orthorhombic Sr2CuS3 in Immm, #71; DFT-r2SCAN; ratio of absorption cross-section to particle volume for a small sphere suspended in water at wavelengths of 400 to 700 nm 4.4 μm²/μm³; ratio of absorption cross-section to particle volume for a small sphere suspended in water at wavelengths of 700 to 1350 nm 12 μm²/μm³
trigonal La2Zn3NiAl2 in P3m1, #156; r2SCAN+rVV10; DOS within ~0.2 eV of EF 0.615 states/eV per atom
orthorhombic La2NiCu in Amm2, #38; DFT-HSE06; theoretical band gap Eg 0.0 eV
monoclinic ZrO2, gallium-fluorine pair (Ga_{Zr}–F_{i}); DFT-HSE06 (remark: Ga_Zr–F_i(+1) can rearrange into a lower defect; a lower state of Ga_Zr–F_i(+1) may be missing; F_i(+1) can rearrange into a lower defect; F_i can rearrange into a lower defect); association energy (isolated defects minus complex) for Ga_{Zr}[0] + F_{i}[+1] ⇌ (Ga_{Zr}–F_{i})[+1] 2.29 eV
K2CaSi4O10 in P-1; DFT-r2SCAN; hole mass 22° off [011] 8.7 m₀; hole mass 11° off [01−1] 17 m₀
tetragonal Ga2TeS2 in I41md, #109, hydrogen interstitial (H_{i}), Δμ at the growth limit of lowest defect ΔHf; r2SCAN+rVV10 with HSE06 band edges; E_f(q = +1, EF = E_VBM) 0.28 eV; E_f(q = -1, EF = E_VBM) 3.91 eV
GdZnAsO in P4/nmm; DFT-r2SCAN; splitting between the top valence band and the next same-spin band 0.00 eV
monoclinic HfSnSeTe3 in Pm, #6; EV93; DOS within ~0.2 eV of EF 0.232 states/eV per atom
tetragonal Sc5PdGa2 in I4/mcm, #140; DFT-r2SCAN; E_f -0.6 eV per atom
monoclinic HfO2 in P21/c, Si on Hf's site next to W on Hf's site; PBE0 (remark: some electrons of Si_Hf–W_Hf(-3) may be the host's own); E(-3/-2) - E_VBM 5.90 eV; E(-4/-3) - E_VBM 6.05 eV
cubic CuSnBi in F-43m, #216, under 1.5 GPa; DFT-r2SCAN; frequency of the lowest Γ-point optical mode (negative values denote imaginary frequencies) 79.73 cm^-1
hexagonal Zr6Pt2P in P-62m, #189; DFT-r2SCAN; real part of the relative permittivity at 633 nm -7.1; imaginary permittivity ε″ at 633 nm 20
trigonal Ba3Mn2MoO9 in P-3m1, #164; r2SCAN+U; B0 142 GPa
tetragonal Y5Sc4In4 in I4/m, #87; DFT-r2SCAN; V/N 27 A^3/atom
rock-salt MgO, fluorine-scandium pair (F_{O}–Sc_{Mg}); PBE0; E(+1/+2) - E_VBM 5.91 eV; E(0/+1) - E_VBM 6.77 eV
hexagonal NaCuS in P63/mmc, #194; vdW-DF-cx; frequency of the lowest Γ-point optical mode (negative values denote imaginary frequencies) 75.33 cm^-1
rhombohedral TiSeS in R3m, #160; r2SCAN+rVV10; shear modulus 17.9 GPa; elastic modulus 46.1 GPa; Poisson's coefficient ν 0.29; density 4.12 g/cm3; bulk modulus (K) 29.8 GPa; A^U 12
tetragonal FeAlGe in P4/nmm, #129; vdW-DF3-opt1; second-order elastic constant C33 286.8 GPa; second-order elastic constant C44 67.88 GPa; isotropic Poisson ratio (VRH) 0.259; polycrystalline longitudinal sound velocity 6.351 km s⁻¹; vt (polycrystal) 3.622 km s⁻¹; Debye characteristic temperature from elastic data 496.7 K
monoclinic Ca6MgAg5 in P2/m, #10; DFT-r2SCAN; L* (CIELAB colour) 83; a* coordinate in CIELAB color space 0.00; colour coordinate b* 11; chroma in the CIE L*a*b* colour space 11
Sb2S3 in P21/m, sheet, 2 layers; rVV10; cleaving energy 0.4 J/m^2
tetragonal CaRhZnGe2 in I-4m2, #119; DFT-r2SCAN; average interband ε₂ between 800 and 2500 nm 27
orthorhombic Hf2Co2Al in Immm, #71; DFT-r2SCAN; DOS at the Fermi level 0.53 per eV per atom
tetragonal Nd10OSe14 in I41/acd, #142; HSE06+D3; E_f -2.3 eV per atom
Zn3O(SO4)2 in Cmcm; DFT-r2SCAN; Zn 3d orbital occupancy per atom 9.9; occupied Zn 3d band centre relative to the VBM -4.29 eV; S 3p orbital occupancy per atom 1.2; occupied S 3p band centre relative to the VBM -6.74 eV; O 2p orbital occupancy per atom 5.0; occupied O 2p band centre relative to the VBM -3.42 eV
trigonal ZrTe2(0001) deposited on trirutile ZnSb2O6(100); r2SCAN+rVV10; shortest distance across the interface 2.98 Å; interfacial dipole shift -1.37 eV
CaVF6 in P-1; r2SCAN+U; energy above hull (E_hull) 0.0 meV atom⁻¹; density 2.83 g/cm3
tetragonal TeO2(101)/tetragonal PbClF(001) junction; r2SCAN+rVV10 with HSE06 band edges; valence band offset (TeO2 relative to PbClF) 0.0700 eV; conduction band offset (TeO2 relative to PbClF) -0.0918 eV
monoclinic Ca3P2 in C2/m, #12, conduction electrons; r2SCAN + SOC; Seebeck coefficient α for a doping density of 1e+18/cm³ at 900 K -777 uV/K; Seebeck coefficient α for a doping density of 1e+19/cm³ at 900 K -579 uV/K; Seebeck coefficient α for a doping density of 1e+20/cm³ at 900 K -381 uV/K; Seebeck coefficient α for a doping density of 1e+21/cm³ at 900 K -184 uV/K
monoclinic PaSiO4F in C2/m, #12; r2SCAN shifted to the HSE06 gap; threshold energy for direct absorption of 1 per micrometer 4.88 eV; theoretical optical absorption onset relative to Eg 0.24 eV; threshold energy for direct absorption of 10 per micrometer 5.02 eV; α_direct at λ = 589 nm 0.00 per μm; ideal solar conversion efficiency of a 0.5 micron thick PV cell without phonon-assisted absorption 0.0 %
trigonal PdO2 in P-3m1, #164; r2SCAN and r2SCAN+rVV10; highest polar longitudinal optical phonon frequency 638 cm^-1
orthorhombic InAlSeS2 in Cmc21, #36; r2SCAN+rVV10 and r2SCAN (remark: signs depend on the cell's orientation); piezoelectric polarisation per unit strain, e15 0.13 C/m²; piezoelectric polarisation per unit strain, e24 0.09 C/m²; piezoelectric polarisation per unit strain, e31 0.07 C/m²; piezoelectric polarisation per unit strain, e32 0.06 C/m²; piezoelectric polarisation per unit strain, e33 -0.26 C/m²
tetragonal CdBeGe2N4 in I-4, #82; r2SCAN with the gap of HSE06, with independent particles; extinction coefficient κ of the film at a wavelength of 193 nm 0.62; n_film(193 nm) 2.80